Simulation summary

BaGaSi (P-6m2), at: A by PBEsol, harmonic, at constant volume → PBEsol harmonic phonon heat capacity CV at 298 K 70.5 J/(mol K)
NaCs2SbSe4 (I-42m) by a learned potential, harmonic, on a structure that the potential relaxed and DFT didn't → first phononic band gap edge ratio from a machine-learned interatomic potential (upper/lower, 1 when there is no gap) 1.05, zero-point vibrational energy (ZPVE) from a machine-learning interatomic potential 21.1 meV atom⁻¹, vibrational entropy at 298 K from a machine-learning potential 368.0 J/(mol K)
ilmenite TiCdO3 by PET-OMAD-S (machine-learned potential) → mean coefficient of linear thermal expansion at T = 300 K 8.309 ×10⁻⁶ K⁻¹, Grüneisen constant γ at 300 K 1.411, isobaric heat capacity at 300 K 99.95 J/(mol K), entropy (298.15 K) 104.90 J/(mol K) [expt.: standard entropy 104.6 J/(mol K) (hexagonal, 298 K); TiCdO3 (phase not stated): heat capacity 98.5 J/(mol K) (298 K)]
TaP (I4_1md), 8 GPa by PET-OMAD-S (machine-learned potential) → lowest optical phonon frequency at Γ (imaginary shown as negative) 142.4 cm-1, mean coefficient of linear thermal expansion at T = 300 K 5.340 ×10⁻⁶ K⁻¹, Grüneisen constant γ at 300 K 1.577, isobaric heat capacity at 300 K 42.96 J/(mol K), entropy (298.15 K) 47.68 J/(mol K)
alpha-Cr, 2 GPa by PET-OMAD-S (machine-learned potential) → mean coefficient of linear thermal expansion at T = 300 K 8.489 ×10⁻⁶ K⁻¹, Grüneisen constant γ at 300 K 1.956, isobaric heat capacity at 300 K 22.40 J/(mol K), entropy (298.15 K) 22.63 J/(mol K) [expt.: Cr (Im-3m) at ambient pressure: Grüneisen parameter 1.3; Cr (bcc, Im-3m) at ambient pressure: linear thermal expansion coefficient 6.5 10⁻⁶/K (298 K, approximate), heat capacity 23.3 J/(mol K) (293 K), standard entropy 23.8 J/(mol K) (298 K)]
Sc2GeF8 (Imm2) by r²SCAN+rVV10, harmonic, at constant volume → lattice specific heat at 298 K in the harmonic approximation (r2SCAN) 232 J/(mol K)
LaPd2Ge2 (I4/mmm), element: Ge by PBEsol, harmonic, at constant volume → PBEsol harmonic phonon heat capacity CV at 298 K 120.0 J/(mol K)
Al7Se10 (R32) by a learned potential, harmonic, at constant volume, on a structure that the potential relaxed and DFT didn't → harmonic phonon heat capacity at 298 K calculated with a machine-learned potential 379 J/(mol K)